monoclinic Mg₂InSi (space group No. 11) | r²SCAN | unit cell volume: 168.2 Å³ | number of formula units Z: 2